Calculated properties

crystal  symmetry  functional  total spin moment [μB per formula unit]
tetragonal CrB  I41/amd  r²SCAN  0.00